Computed values

HSE06 run on rhombohedral AlNi₂PtSc₄ [R3̄m, #166], biaxially strained by -0.5% in the (0001) plane finished: theoretical band gap Eg = 0.00 eV